Computed values

When CsAg2AsO4 (space group I-42m) is calculated with DFT (r2SCAN), the unit cell volume is 268.8 Å³, the number of formula units Z is 2 and the volume per atom is 16.80 Å³.